{"compound": "W3Si2Ge4", "space_group": "Fmm2, #42", "method": "DFT (PBE)", "volume of the conventional unit cell [Å³]": 534.4, "number of formula units Z": 4}
{"compound": "beta-aluminum hydride", "method": "PBE+D3", "volume of the conventional unit cell (Z = 16) [Å³]": 726.9}
{"compound": "Co3Fe3TiTa2Si3", "space_group": "Imm2, #44", "method": "DFT (r2SCAN)", "volume of the conventional unit cell (24 atoms) [Å³]": 290.2, "volume per atom [Å³]": 12.09}
{"compound": "K8SnPbI12", "space_group": "P2/m", "method": "DFT (PBE)", "volume of the conventional unit cell (Z = 1) [Å³]": 964.9, "volume per atom [Å³]": 43.86}
{"compound": "C6H24B2CrN2", "space_group": "C2/c", "method": "r2SCAN+rVV10", "volume of the conventional unit cell (140 atoms) [Å³]": 1103}
{"compound": "TaRuGe", "space_group": "Pnma", "method": "HISS", "volume of the conventional unit cell [Å³]": 180.8, "number of formula units Z": 4, "volume per atom [Å³]": 15.07}
{"compound": "Li2NiBr5", "space_group": "Cm", "method": "DFT (PBEsol)", "volume of the conventional unit cell [Å³]": 391.1, "number of formula units Z": 2}
{"compound": "Ba5P2", "space_group": "C2/c, #15", "method": "r2SCAN+rVV10", "volume of the conventional unit cell [Å³]": 1116, "number of formula units Z": 4}
{"compound": "HgCdS2", "space_group": "R3m, #160", "method": "DFT (r2SCAN)", "volume of the conventional unit cell (hexagonal axes) [Å³]": 309.7, "number of formula units Z": 3}
{"compound": "CmBr3", "space_group": "Cmcm, #63", "method": "r2SCAN+rVV10", "volume of the conventional unit cell [Å³]": 467.5, "number of atoms in the cell": 16}
{"compound": "PbLa2TiO6", "space_group": "R-3", "method": "DFT (PBE)", "volume of the conventional unit cell (hexagonal axes, Z = 3) [Å³]": 461.7, "volume per atom [Å³]": 15.39}
{"compound": "ZnWNb6", "space_group": "I4/mmm, #139", "method": "hybrid DFT (HSE06)", "volume of the conventional unit cell (Z = 2) [Å³]": 275.6, "volume per atom [Å³]": 17.22}
{"compound": "AlCuAgSc", "space_group": "F-43m, #216", "method": "DFT (PBEsol)", "volume of the conventional unit cell (16 atoms) [Å³]": 254.6}
{"compound": "NbHfB3", "space_group": "Cmcm, #63", "method": "r2SCAN+rVV10", "volume of the conventional unit cell (Z = 4) [Å³]": 208.8}
{"compound": "NbIr2Co", "space_group": "Ama2", "method": "DFT (r2SCAN)", "volume of the conventional unit cell [Å³]": 223.3, "number of formula units Z": 4}
{"compound": "ordered Sc0.5Al0.5N", "space_group": "R-3m, #166", "method": "DFT (PBEsol)", "volume of the conventional unit cell (hexagonal axes) [Å³]": 234.2, "number of atoms in the cell": 24, "volume per atom [Å³]": 9.758}
{"compound": "BaSb2B2O7", "space_group": "R32", "method": "DFT (r2SCAN)", "volume of the conventional unit cell (hexagonal axes) [Å³]": 497.1, "number of formula units Z": 3}
{"compound": "Nb3Fe3SbTe3", "space_group": "R3m, #160", "method": "r2SCAN+rVV10", "volume of the conventional unit cell (hexagonal axes) [Å³]": 600.3, "number of formula units Z": 3}
{"compound": "InHfB", "space_group": "P-6m2, #187", "method": "DFT (r2SCAN)", "volume of the conventional unit cell (Z = 2) [Å³]": 99.30, "volume per atom [Å³]": 16.55}
{"compound": "KCsAsH", "space_group": "P3m1, #156", "method": "BEEF-vdW", "volume of the conventional unit cell [Å³]": 147.7, "number of formula units Z": 1}
{"compound": "Cu4SnAs4", "space_group": "P-43m", "method": "r2SCAN+D3(BJ)", "volume of the conventional unit cell [Å³]": 180.9, "number of atoms in the cell": 9}
{"compound": "SnSi5", "space_group": "I-4m2, #119", "method": "LAK", "volume of the conventional unit cell (Z = 2) [Å³]": 273.2}
{"compound": "Al2SbAs", "space_group": "P3m1", "method": "PET-OMat-S (machine-learned potential)", "volume of the conventional unit cell [Å³]": 107.2, "number of formula units Z": 1}
{"compound": "Li31MnO8SCl15", "space_group": "P4mm", "method": "DFT (r2SCAN)", "volume of the conventional unit cell (Z = 1) [Å³]": 745.9}